DFT results

CuIrS2 (P2_1/m), neutral vacant S site (site 2 of 2), 32-atom cell, chemical potentials of the pure elements by r2SCAN meta-GGA (remark: doubtful: it includes the strain energy of another functional's geometry) → defect formation energy 2.52 eV